DFT results

| compound | symmetry | theory | bulk elastic modulus [GPa] |
|---|---|---|---|
| La2Cu2In | P4/mbm | r2SCAN | 62 |